Computed values

formula, space group, theory, result
Ni6AgAl2, "Fmmm, orthorhombic", PBEsol+DMFT, Sommerfeld constant 24.345 mJ/(mol K²)
Ag5Zn4Ga2, C2/m, r²SCAN, E above hull 57 meV per atom; atomization energy per atom 2.34 eV per atom; density of states at the Fermi level 0.24 per eV per atom; band value of the electronic specific heat coefficient 6.4 mJ/(mol K²); crystallographic density Dx 8.92 g/cm3
La3Au3Sb4, "I-43d, cubic", r2SCAN+rVV10, isochoric molar heat capacity at 50 K 131 J/(mol K); isochoric molar heat capacity at 100 K 207 J/(mol K); isochoric molar heat capacity at 200 K 237 J/(mol K); isochoric molar heat capacity at 298 K 244 J/(mol K); isochoric molar heat capacity at 600 K 248 J/(mol K); isochoric molar heat capacity at 1000 K 249 J/(mol K)
BaCu2SbAs, "P4/nmm, tetragonal", r²SCAN, E above hull 10 meV per atom; atomization energy per atom 3.62 eV per atom; density of states at the Fermi level 0.38 per eV per atom; band value of the electronic specific heat coefficient 4.45 mJ/(mol K²); crystallographic density Dx 7.01 g/cm3; SOC-corrected formation energy -0.576 eV per atom